First-principles data

| Crystal | Symmetry | System | lab value | Functional | Remark | Result |
|---|---|---|---|---|---|---|
| AuGeSiP3 | Cm, #8 | - | - | DFT (r2SCAN) | - | lowest optical phonon at the zone centre (negative if imaginary) 26.80 cm⁻¹ |
| CsPH2 | Imm2 | - | - | SOGGA | - | lowest optical phonon at the zone centre (negative if imaginary) 78.30 cm⁻¹ |
| indium tin antimonide (InSnSb) | F-43m, #216 | - | - | PET-OMAD-S (machine-learned potential) | - | lowest optical phonon at the zone centre (negative if imaginary) 87.05 cm⁻¹ |
| ordered K0.4Li0.6I | C2/m, #12 | strained +5.4% in shear between [001] and [010] | - | DFT-PBEsol | - | lowest optical phonon at the zone centre (negative if imaginary) 33.39 cm⁻¹ |
| ytterbium nickel silicide (YbNi2Si2) | I4/mmm, #139 | -1.5% isotropic strain within the (100) plane | - | DFT (r2SCAN) | - | lowest optical phonon at the zone centre (negative if imaginary) 134.7 cm⁻¹ |
| Ca2AuBi | Fm-3m | -1.5% biaxial strain in the (001) plane | - | DFT-PBEsol | - | lowest optical phonon at the zone centre (negative if imaginary) 34.51 cm⁻¹ |
| Ti2CrN | R-3m | - | - | hybrid DFT (HSE06) | doubtful | lowest optical phonon at the zone centre (negative if imaginary) 92.11 cm⁻¹ |
| tungsten zirconium carbide (WZr3C4) | Amm2, #38 | - | - | DFT-PBEsol | - | lowest optical phonon at the zone centre (negative if imaginary) 89.21 cm⁻¹ |
| Ti3Ru2Zn | P4/mmm | - | - | DFT-PBEsol | - | lowest optical phonon at the zone centre (negative if imaginary) 111.1 cm⁻¹ |
| beta-Y2Si2O7 | C2/m | +1.5% biaxial strain in the (100) plane, other dimensions held | unstrained Y2Si2O7 (phase not stated): refractive index = 1.731 (at 589 nm, least principal value) | DFT (r2SCAN) | - | lowest optical phonon at the zone centre (negative if imaginary) 114.2 cm⁻¹; mean electronic relative permittivity 3.045; long-wavelength refractive index (mean over directions) 1.745 |
| ordered Cs0.5Rb0.5LaO2 | P-6m2, #187 | +3% isotropic strain within the (0001) plane | - | r2SCAN+D3(BJ) | - | lowest optical phonon at the zone centre (negative if imaginary) 34.56 cm⁻¹; mean electronic relative permittivity 3.711; long-wavelength refractive index (mean over directions) 1.926; birefringence (extraordinary less ordinary index) -0.133 |
| TlCdSbCl6 | P312, #149 | - | - | DFT (r2SCAN) | - | lowest optical phonon at the zone centre (negative if imaginary) 14.37 cm⁻¹; mean electronic relative permittivity 3.524; long-wavelength refractive index (mean over directions) 1.877; birefringence (extraordinary less ordinary index) -0.081 |